Calculations on cubic C(100) on top of orthorhombic Cs2Se3(010) with r²SCAN+rVV10 with HSE06 band edges yield a valence band step from Cs2Se3 to C of -1.35 eV and a conduction band step from Cs2Se3 to C of 2.32 eV.
With r²SCAN+rVV10 with HSE06 band edges, we obtain for rhombohedral KPrO2(0001) on top of monoclinic V2O5(001) (remark: 4f levels left out) a valence band step from V2O5 to KPrO2 of 1.84 eV and a conduction band step from V2O5 to KPrO2 of 4.03 eV.
With r²SCAN+rVV10 with HSE06 band edges, we obtain for P-3m1 SnSe2(0001) on Pnma GeSe(100) a valence band step from GeSe to SnSe2 of -0.866 eV and a conduction band step from GeSe to SnSe2 of -0.929 eV.
Calculations on cubic Lu2Ti2O7(110) on top of cubic CsCl(110) with r²SCAN+rVV10 with HSE06 band edges yield a valence band step from CsCl to Lu2Ti2O7 of -0.37 eV and a conduction band step from CsCl to Lu2Ti2O7 of -2.69 eV.
With r²SCAN+rVV10 with HSE06 band edges, we obtain for orthorhombic MoO3(100) on top of tetragonal Sm2O2Te(102) (remark: 4f levels left out) a valence band step from Sm2O2Te to MoO3 of -2.15 eV and a conduction band step from Sm2O2Te to MoO3 of -0.97 eV.
With r²SCAN+rVV10 with HSE06 band edges, we obtain for Cmc21 Mg2PN3(100) on P4/ncc Sr3SiO5(110) a valence band step from Sr3SiO5 to Mg2PN3 of 2.24 eV and a conduction band step from Sr3SiO5 to Mg2PN3 of 1.78 eV.
Calculations on orthorhombic Ba2ZnBi2(010) on top of cubic MgS(100) with r²SCAN+rVV10 with HSE06 band edges yield a valence band step from MgS to Ba2ZnBi2 of 2.69 eV and a conduction band step from MgS to Ba2ZnBi2 of -1.12 eV.
With r²SCAN+rVV10 with HSE06 band edges, we obtain for hexagonal BaNiO3(10-10) on top of rhombohedral MgPdF6(0001) a valence band step from MgPdF6 to BaNiO3 of 2.16 eV and a conduction band step from MgPdF6 to BaNiO3 of 1.12 eV.
With r²SCAN+rVV10 with HSE06 band edges, we obtain for tetragonal PtS(100) on top of orthorhombic Sr2PdO3(001) a valence band step from Sr2PdO3 to PtS of 0.472 eV and a conduction band step from Sr2PdO3 to PtS of 0.00861 eV.
With r²SCAN+rVV10 with HSE06 band edges, we obtain for cubic LiBr(110) on top of orthorhombic AlGaN2(100) [wurtzite (11-20)] a valence band step from AlGaN2 to LiBr of -1.04 eV and a conduction band step from AlGaN2 to LiBr of 0.701 eV.
With r²SCAN+rVV10 with HSE06 band edges, we obtain for rhombohedral LiTaO3(11-20) on top of cubic La2Hf2O7(110) a valence band step from La2Hf2O7 to LiTaO3 of -0.601 eV and a conduction band step from La2Hf2O7 to LiTaO3 of -1.26 eV.
Calculations on P4/nmm BiOF(001) on F-43m BeS(110) with r²SCAN+rVV10 with HSE06 band edges yield a valence band step from BeS to BiOF of -2.32 eV and a conduction band step from BeS to BiOF of -2.19 eV.
With r²SCAN+rVV10 with HSE06 band edges, we obtain for P-1 Ca2V2O7(001) on Pm-3m KMgF3(110) a valence band step from KMgF3 to Ca2V2O7 of 1.87 eV and a conduction band step from KMgF3 to Ca2V2O7 of -3.42 eV.
Calculations on cubic CdS(100) on top of trigonal Te(10-10) with r²SCAN+rVV10 with HSE06 band edges yield a valence band step from Te to CdS of -1.09 eV and a conduction band step from Te to CdS of 0.61 eV. As measured, Te on CdS has a Schottky barrier for electrons of 1.1 eV.
Calculations on P-4m2 AlInP2(112) [zincblende (110)] on I-42d ZnSnAs2(110), fit 3 with r²SCAN+rVV10 with HSE06 band edges (remark: not checked against measurements) yield a valence band step from ZnSnAs2 to AlInP2 of -0.87 eV and a conduction band step from ZnSnAs2 to AlInP2 of 0.67 eV.
With r²SCAN+rVV10 with HSE06 band edges, we obtain for tetragonal BiOCl(001) on top of PuBr3-type DyCl3(001) (remark: 4f levels left out) a valence band step from DyCl3 to BiOCl of 0.511 eV and a conduction band step from DyCl3 to BiOCl of -0.911 eV.